Calculated properties

| Crystal | Symmetry | Theory | Result |
|---|---|---|---|
| Zr-Ti-Ni compound ZrTiNi | Pnma, orthorhombic | r²SCAN | ΔE_hull 0.0 meV atom⁻¹; E_coh 5.32 eV atom⁻¹; DOS at E_F 0.82 per eV per atom; bare linear specific-heat coefficient γ_b 5.79 mJ/(mol K²); crystallographic density D_x 6.50 g cm⁻³ |
| 1T-VSe2 | - | r2SCAN+rVV10 | ΔE_hull 11 meV atom⁻¹; E_coh 4.29 eV atom⁻¹; DOS at E_F 0.45 per eV per atom; bare linear specific-heat coefficient γ_b 3.21 mJ/(mol K²); crystallographic density D_x 5.63 g cm⁻³ |
| Ca3Pt9GeB2 | P-3m1 | r²SCAN | ΔE_hull 78 meV atom⁻¹; E_coh 5.66 eV atom⁻¹; DOS at E_F 0.26 per eV per atom; bare linear specific-heat coefficient γ_b 9.3 mJ/(mol K²); crystallographic density D_x 12.78 g cm⁻³; heat of formation with spin-orbit effects included -0.703 eV atom⁻¹ |
| La2Mg4RuPd | Amm2 | r²SCAN | ΔE_hull 15 meV atom⁻¹; E_coh 3.50 eV atom⁻¹; DOS at E_F 0.62 per eV per atom; bare linear specific-heat coefficient γ_b 11.76 mJ/(mol K²); crystallographic density D_x 5.13 g cm⁻³ |
| Zr3CoBi | P21/m | r²SCAN | ΔE_hull 56 meV atom⁻¹; E_coh 5.15 eV atom⁻¹; DOS at E_F 0.72 per eV per atom; bare linear specific-heat coefficient γ_b 8.45 mJ/(mol K²); crystallographic density D_x 8.47 g cm⁻³; heat of formation with spin-orbit effects included -0.319 eV atom⁻¹ |
| Hf8C4N | R-3m, rhombohedral | r²SCAN | ΔE_hull 50 meV atom⁻¹; E_coh 7.61 eV atom⁻¹; DOS at E_F 0.41 per eV per atom; bare linear specific-heat coefficient γ_b 12.6 mJ/(mol K²); crystallographic density D_x 12.72 g cm⁻³; heat of formation with spin-orbit effects included -0.981 eV atom⁻¹ |
| Ca-Pd-Sn compound CaPd2Sn | P63/mmc, hexagonal | r²SCAN | ΔE_hull 19 meV atom⁻¹; E_coh 4.13 eV atom⁻¹; DOS at E_F 0.52 per eV per atom; bare linear specific-heat coefficient γ_b 4.96 mJ/(mol K²); crystallographic density D_x 7.44 g cm⁻³; heat of formation with spin-orbit effects included -0.744 eV atom⁻¹ |
| Y-Mg-In compound YMg4In2 | P42/mnm, tetragonal | r²SCAN | ΔE_hull 59 meV atom⁻¹; E_coh 2.49 eV atom⁻¹; DOS at E_F 0.47 per eV per atom; bare linear specific-heat coefficient γ_b 7.77 mJ/(mol K²); crystallographic density D_x 4.10 g cm⁻³ |